Simulation summary

formula & symmetry & functional & reflectance (450 nm) [%] & reflectance (550 nm) [%] & reflectance (633 nm) [%] & reflectance (650 nm) [%] \\
\hline
DyPt3B & P4mm & DFT (r2SCAN) & 60 & 62 & 64 & 63 \\